r2SCAN run on CaAgSn2 [Cmcm] finished: states at the Fermi level = 0.30 per eV per atom
r²SCAN+U run on Ni2PuO6 [Pnnm, orthorhombic] finished: states at the Fermi level = 0.30 per eV per atom
r2SCAN run on Ni2RhPd [I4/mmm, tetragonal] finished: states at the Fermi level = 1.06 per eV per atom
r2SCAN run on SrCa2MgNi [P4/mmm] finished: states at the Fermi level = 0.57 per eV per atom